Simulation summary

With DFT (r2SCAN), we obtain for MgSc2S (R3m) a net magnetization of 0.00 Bohr magnetons per atom. With r2SCAN+rVV10, we obtain for Ba2OS (Pmn2_1) an electron density-of-states effective mass of 0.57 m0, an effective conduction band density of states (300 K) of 1.1e+19 cm⁻³, a splitting between the lowest and second-lowest conduction bands of 0.88 eV, a hole effective mass mp* of 1.1 m0, an effective hole mass for density of states calculations of 1.6 m0 and an effective density of states for holes at room temperature of 5.3e+19 cm⁻³. With DFT (r2SCAN), we obtain for Os2PuSi2 (I4/mmm) a Si 3p PDOS per atom integrated over occupied states of 2.7 and a centre of gravity of the occupied Si 3p states with respect to the Fermi energy of -3.84 eV. Calculations on Cd6S2SeTe3 (P3m1) with PET-OMat-S (machine-learned potential) (remark: without LO-TO splitting) yield a highest phonon wavenumber at q = 0 (without LO–TO splitting) of 264 1/cm. With r2SCAN with HSE06 band edges, we obtain for TiN on InAlAs2(001) (remark: this method failed a lab check: a barrier's change between two contacts on one III–V crystal; this method failed a lab check: a barrier's change between two nitrides or other such compounds on Si or Ge) a φBn of 0.79 eV and a φBp of 0.58 eV. With DFT (r2SCAN), we obtain for TiZnTeO6 (P-31c) a bulk/shear modulus ratio of 2.61, a longitudinal wave speed cL of 6.26 km/s, a transverse wave speed cT of 3.15 km/s, an average sound speed v_avg of 3.53 km/s, a Debye temp. of 471 K and a κL,min of 1.4 W/(m·K). Calculations on ZnMg2Te3 (Cc) (temperature: 300, grain: 20, mass of: Mg, mass: 88.9) with Boltzmann equation in the hybrid HSE06, with Mg's mass set to 88.9 yield a Γ_4ph/Γ_total of heat-carrying modes (300 K, BTE, HSE06, modified mass for one element) of 15.1 %, a Λ50% of κL accumulation (300 K, BTE, HSE06, one element's mass changed) of 179.4 nm, an a-axis phonon thermal conductivity κph at room temperature from HSE06 Boltzmann transport with one element's mass artificially changed of 7.82 W/(m·K), a κL along b at room temperature (BTE, HSE06, one element's mass modified) of 7.12 W/(m·K), a lattice thermal conductivity along the c axis at room temperature (BTE, HSE06) with the atomic mass of one element altered of 7.73 W/(m·K) and an average lattice thermal conductivity at room temperature for a grain size of 20 nm (BTE, HSE06, atomic mass of one element changed) of 1.76 W/(m·K). Calculations on TlYSSe (P-6m2) (ε = -3.6% along [0001], all other strain components zero) with PET-MAD-S 1.6 (machine-learned potential) yield a lowest zone-center optical phonon frequency (negative if imaginary) of 37.61 1/cm. Calculations on Al3AuNi4 (P4/mmm) with PET-OMat-S (machine-learned potential) yield a volume of 12.6 A^3/atom. Calculations on CuBrCl (Cmc2_1) with r2SCAN+rVV10 yield a volume of 23.2 A^3/atom. With Boltzmann equation in PET-MAD, on a structure that the potential relaxed and DFT didn't, we obtain for InAgK2As2 (Ibam) (temperature: 300) a MLIP-BTE average phonon linewidth normalized by frequency at room temperature of 9.80 %. Calculations on Zn3Cu (P6_3/mmc) with DFT (r2SCAN) yield a bulk modulus of 117 GPa. Calculations on rock-salt NbN(100) on a Mg2Si(111) substrate with r2SCAN+rVV10 yield a minimum distance across the interface d_min of 2.10 angstrom and an interfacial dipole of 0.324 eV. With r2SCAN with HSE06 band edges, we obtain for the Mg_Er defect in Bi2ErO4Cl (P4/mmm) a ZPL energy for electron capture by the 0 charge state of 1.91 eV, a lattice reorganization energy λ (e⁻ capture, initial q = 0) of 0.93 eV, an average phonon energy ⟨ħω⟩ for electron trapping at a defect of charge 0 of 40 meV, a HR factor S, lower limit (e⁻ capture, charge state 0) of 23.2, a classical electron capture barrier for charge state 0 of 0.26 eV and a peak emission energy Eem for electron capture at charge 0 (if radiative) of 0.98 eV. Calculations on Hg3NI3 (Pm) with hybrid DFT (HSE06) yield a lowest zone-center optical phonon frequency (negative if imaginary) of 14.39 1/cm. Calculations on TaLaN3 (C2/m) with r2SCAN shifted to the HSE06 gap yield a computed E_onset − Eg of 0.23 eV, a direct absorption edge (α = 10 μm⁻¹) of 3.04 eV, a direct-transition absorption coefficient α(589 nm) of 0.00 per μm and a η_max of an ideal 0.5 μm thick solar cell (direct transitions only) of 6.9 %. With DFT (r2SCAN), we obtain for a random alloy of Fe0.5Ni0.5Si (P213) an enthalpy of formation of -0.38 eV/atom. With DFT (r2SCAN), we obtain for GaCu2Ni2 (C2/m) a R at λ = 450 nm of 52 %, a R at λ = 550 nm of 54 %, a R at λ = 633 nm of 61 % and a R at λ = 650 nm of 61 %. With DFT (r2SCAN), we obtain for SnNb4B3 (P6_3/mmc) a DOS at the Fermi level (SOC included) of 0.23 per eV per atom. Calculations on Cu3K5O4 (Cmcm) with r2SCAN+U yield a computed electronic band gap of 1.40 eV. Calculations on ThLi2GeSe4 (P2/m) (at the lattice parameters of Li2ThSnSe4) with DFT-PBEsol yield a lowest zone-center optical phonon frequency (negative if imaginary) of -62.87 1/cm, a mean electronic dielectric constant ε∞ of 9.146 and a directionally averaged long-wavelength refractive index of 3.024. With r2SCAN+rVV10, we obtain for the V_Cu^{0} defect in Al2Cu2Te3Se (C2) (copper chemical potential at its upper limit) a formation energy without structural relaxation of 0.36 eV. Calculations on Na3Fe(CO3)(PO4) (P21/m) with hybrid DFT (HSE06) yield a computed electronic band gap of 4.04 eV. With r2SCAN+SOC, we obtain for Zr3Co2IrGa3 (P-62m) a Co orbital magnetic moment (spin quantization axis along c) of 0.039 Bohr magnetons and a m_orb(Co) for M ∥ a of 0.049 Bohr magnetons.